We ran r²SCAN+rVV10 on Se2SrTe in P1 and found that its hull distance is 68 meV atom⁻¹, its cohesive energy of the solid is 3.61 eV per atom, its crystallographic density D_x is 5.22 g/cm3 and its formation energy E_f calculated with spin–orbit coupling (SOC) is -1.147 eV per atom. When Br2CEuN2Sr in Cm is calculated with r2SCAN meta-GGA, the hull distance is 1 meV atom⁻¹, the cohesive energy of the solid is 5.00 eV per atom and the crystallographic density D_x is 4.59 g/cm3. When AgCsS4Sm2 in Cmcm is calculated with r²SCAN+rVV10 (remark: 4f levels left out), the hull distance is 5 meV atom⁻¹ and the crystallographic density D_x is 5.31 g/cm3. We ran r²SCAN+U on CrHgO6Pu in C2/c and found that its hull distance is 200 meV atom⁻¹ and its crystallographic density D_x is 7.87 g/cm3. We ran r2SCAN meta-GGA on Na2BaNiH8 in P-3m1 and found that its hull distance is 26 meV atom⁻¹, its cohesive energy of the solid is 2.61 eV per atom and its crystallographic density D_x is 2.81 g/cm3. We ran r2SCAN meta-GGA on Na4Rh3IrS8 in R-3m and found that its hull distance is 11 meV atom⁻¹, its cohesive energy of the solid is 4.12 eV per atom, its crystallographic density D_x is 4.99 g/cm3, its formation energy E_f calculated with spin–orbit coupling (SOC) is -0.911 eV per atom and its cohesive energy including spin-orbit coupling is 4.03 eV per atom. We ran r2SCAN meta-GGA on Ba8O24Ti7Zr in I4mm and found that its hull distance is 5 meV atom⁻¹, its cohesive energy of the solid is 6.50 eV per atom and its crystallographic density D_x is 6.01 g/cm3. When AgIrTeO6 in P-31c is calculated with r2SCAN meta-GGA, the hull distance is 22 meV atom⁻¹, the cohesive energy of the solid is 4.03 eV per atom, the crystallographic density D_x is 7.50 g/cm3 and the formation energy E_f calculated with spin–orbit coupling (SOC) is -0.780 eV per atom. When K2SrCu(NO2)6 in Fmmm is calculated with r2SCAN meta-GGA, the hull distance is 141 meV atom⁻¹, the cohesive energy of the solid is 4.04 eV per atom and the crystallographic density D_x is 2.85 g/cm3. We ran r²SCAN+rVV10 on F2GeO in C2/m and found that its hull distance is 78 meV atom⁻¹, its cohesive energy of the solid is 4.42 eV per atom and its crystallographic density D_x is 4.06 g/cm3. We ran r²SCAN+rVV10 on As2InNaRb2 in Ibam and found that its hull distance is 0.0 meV atom⁻¹, its cohesive energy of the solid is 2.58 eV per atom and its crystallographic density D_x is 4.15 g/cm3. When CeBr4 in C2/m is calculated with r²SCAN+rVV10, the hull distance is 20 meV atom⁻¹, the cohesive energy of the solid is 3.79 eV per atom and the crystallographic density D_x is 4.52 g/cm3. We ran r²SCAN+rVV10 on Sr4EuCl10 in I4/mmm and found that its hull distance is 12 meV atom⁻¹, its cohesive energy of the solid is 4.45 eV per atom and its crystallographic density D_x is 3.41 g/cm3. We ran r²SCAN+U on MnO7P2V in C2 and found that its hull distance is 8 meV atom⁻¹ and its crystallographic density D_x is 3.72 g/cm3. When Br6KRbZn2 in C2/c is calculated with r²SCAN+rVV10, the hull distance is 50 meV atom⁻¹, the cohesive energy of the solid is 2.78 eV per atom and the crystallographic density D_x is 3.44 g/cm3. When F6Li2Nb in P-31m is calculated with r2SCAN meta-GGA, the hull distance is 2 meV atom⁻¹, the cohesive energy of the solid is 4.91 eV per atom and the crystallographic density D_x is 3.79 g/cm3.